First-principles data

Q: What does PBEsol give for CaMg2Sb2 (P-3m1)?
A: The volume of the unit cell (Z = 1) is 138.5 Å³ and the volume per atom is 27.70 Å³.

Q: What does r²SCAN give for Ni5Si3 (Pbam)?
A: The unit cell volume (16 atoms) is 170.4 Å³.

Task: estimate the LDA result for PbClI (P-1).
Answer: unit cell volume 196.6 Å³, number of atoms in the cell 6 and volume per atom 32.77 Å³

Q: What does mBEEF give for TaMoSi2C4 (P3m1)?
A: The unit-cell volume is 94.68 Å³, the number of formula units Z is 1 and the volume per atom is 11.83 Å³.